Q: What does DFT (r2SCAN) give for BaAg$_{2}$F$_{4}$ (space group I4$_{1}$/a)?
A: The volume is 17.6 A^3/atom.